Q: What does r²SCAN+rVV10 give for tetragonal LiCuS (P4/nmm)?
A: The enthalpy of formation is -0.83 eV/atom.

Task: estimate the DFT-r2SCAN result for hexagonal Y5Ru3 (P63/mcm).
Answer: root-mean-square band velocity at E_F 3.12 10⁵ m/s